HSE06 predicts that an In_Al center in amorphous O62.5Al25Hf12.5 (mean over sites) (remark: this method failed its lab check; a learned potential made the glass) has an effective correlation energy U for charge state -1 of -1.05 eV.
HSE06 predicts that a Cu_i center in amorphous Al50N50 (mean over sites) (remark: this method failed its lab check in oxides; a learned potential made the glass; only 3 of 6 sites gave a value) has an effective correlation energy U for charge state +1 of 2.30 eV and an effective correlation energy U for charge state 0 of -0.23 eV.
HSE06 predicts that a Mo_Si center in amorphous O66.67Hf16.67Si16.67 (mean over sites) (remark: this method failed its lab check; a learned potential made the glass) has an effective correlation energy U for charge state +1 of 1.01 eV and an effective correlation energy U for charge state 0 of 1.07 eV.